Simulation summary

crystal; space group; method; remark; alloy formation enthalpy from the P3221 parent compounds HgTe and HgS [meV atom⁻¹]
ordered HgTe0.5S0.5; P1, #1; HSE06; doubtful: it includes the strain energy of another functional's geometry; 31.73